Pd₂GaSi (Fm3̄m, No. 225) by r2SCAN meta-GGA → magnetic moment 0.0 μB/atom
HgMgS₂ (P3m1, No. 156) by GGA-PBEsol (remark: doubtful) → mean electronic relative permittivity 6.878, mean lattice thermal conductivity at 300 K 3.210 W/(m K), lattice thermal conductivity across the c axis at 300 K 3.984 W/(m K), lattice thermal conductivity along the c axis at 300 K 1.662 W/(m K), mean lattice thermal conductivity at 300 K with a single isotope of each element 3.252 W/(m K), long-wavelength refractive index (mean over directions) 2.623